{"formula": "Cr6WMoTi4", "sg": "I4/mmm", "xc": "HSE06", "remark": "doubtful: a missing or small moment may come from starting with too little spin, or none", "cell volume [Å³]": 323.2, "number of formula units Z": 2}
{"formula": "Nb10Ti", "sg": "C2/m", "xc": "PBEsol", "cell volume (22 atoms) [Å³]": 383.1}
{"formula": "Ti2Fe3P2", "sg": "R3m", "xc": "PET-OMat-S (machine-learned potential)", "cell volume (hexagonal axes, Z = 3) [Å³]": 255.0}
{"formula": "SiGe3", "sg": "P3m1", "xc": "LDA", "cell volume (4 atoms) [Å³]": 86.27}
{"formula": "Ti2PN", "sg": "P63/mmc", "xc": "r2SCAN", "cell volume (Z = 2) [Å³]": 97.04, "volume per atom [Å³]": 12.13}
{"formula": "GaAu6Ag2Sb", "sg": "C2", "xc": "PBEsol", "cell volume (Z = 2) [Å³]": 351.2}
{"formula": "K5RbP2", "sg": "P3m1", "xc": "HSE06", "cell volume [Å³]": 289.1, "number of formula units Z": 1, "volume per atom [Å³]": 36.14}
{"formula": "CuK2Rb3P2", "sg": "R-3m", "xc": "r2SCAN+D4+SOC", "cell volume (hexagonal axes) [Å³]": 731.2, "number of formula units Z": 3}
{"formula": "Cu2InBO4", "sg": "I-4", "xc": "r2SCAN", "cell volume (Z = 2) [Å³]": 171.4, "volume per atom [Å³]": 10.71}
{"formula": "GaZnLuC2", "sg": "P3m1", "xc": "r2SCAN+D4", "cell volume [Å³]": 61.85, "number of atoms in the cell": 5}
{"formula": "ReSSe", "sg": "P63mc", "xc": "PBE+D3(BJ)", "cell volume [Å³]": 106.8, "number of atoms in the cell": 6, "volume per atom [Å³]": 17.80}
{"formula": "In2Au9La3", "sg": "Immm", "xc": "r2SCAN", "cell volume [Å³]": 629.4, "number of formula units Z": 2}
{"formula": "SnMgSSe", "sg": "P63mc", "xc": "rev-vdW-DF2", "cell volume (8 atoms) [Å³]": 214.4}
{"formula": "tetragonal WO3", "sg": "P4/ncc", "xc": "PBEsol", "cell volume [Å³]": 217.7, "number of formula units Z": 4}
{"formula": "VW3S7Se", "sg": "P3m1", "xc": "rev-vdW-DF2", "cell volume [Å³]": 216.6, "number of atoms in the cell": 12}
{"formula": "ZnMg3O4", "sg": "I-43m", "xc": "HSE06", "cell volume [Å³]": 601.6, "number of formula units Z": 8}
{"formula": "GaZnPdRu", "sg": "Pmmm", "xc": "PET-OMAD-S (machine-learned potential)", "cell volume (Z = 1) [Å³]": 54.01}
{"formula": "NbO2Br", "sg": "Ama2", "xc": "r2SCAN+rVV10", "cell volume (Z = 4) [Å³]": 277.1}
{"formula": "Bi4Pt2Ni2Ti3", "sg": "C2", "xc": "HSE06", "cell volume [Å³]": 459.8, "number of atoms in the cell": 22, "volume per atom [Å³]": 20.90}
{"formula": "InNHF", "sg": "P21", "xc": "HSE06+D3", "cell volume [Å³]": 94.00, "number of atoms in the cell": 8}
{"formula": "CaI2", "sg": "P-3m1", "xc": "OFR2", "cell volume [Å³]": 119.6, "number of formula units Z": 1}
{"formula": "CuKC2", "sg": "P4/mmm", "xc": "HSE06", "cell volume [Å³]": 92.17, "number of formula units Z": 1}
{"formula": "ZnRh2Ti", "sg": "P4/mmm", "xc": "HSEsol", "cell volume (4 atoms) [Å³]": 54.17}
{"formula": "Sn2Te3", "sg": "P1", "xc": "SevenNet-l3i5 (machine-learned potential)", "cell volume [Å³]": 343.4, "number of formula units Z": 2, "volume per atom [Å³]": 34.34}
{"formula": "In7MgBa2", "sg": "P-4m2", "xc": "r2SCAN", "cell volume (Z = 1) [Å³]": 297.8}
{"formula": "HfLaNO2", "sg": "I212121", "xc": "PBEsol", "cell volume (Z = 4) [Å³]": 273.6}
{"formula": "AgIrRu2", "sg": "Pmm2", "xc": "PET-OMAD-S (machine-learned potential)", "cell volume (Z = 4) [Å³]": 228.0}
{"formula": "Ti3W2C5", "sg": "P-6m2", "xc": "PBEsol", "cell volume (10 atoms) [Å³]": 103.8}
{"formula": "Zn4Ca4As3PH4", "sg": "Cm", "xc": "PET-OMat-S (machine-learned potential)", "cell volume (Z = 2) [Å³]": 572.0, "volume per atom [Å³]": 17.88}
{"formula": "RhPt", "sg": "R-3m", "xc": "LDA", "cell volume (hexagonal axes, 6 atoms) [Å³]": 84.04, "volume per atom [Å³]": 14.01}
{"formula": "Pb3Pd2Hf3", "sg": "P-62m", "xc": "HSE03", "cell volume [Å³]": 170.1, "number of atoms in the cell": 8}
{"formula": "Ca2V3O9", "sg": "Cc", "xc": "r2SCAN+U", "cell volume (56 atoms) [Å³]": 697.2}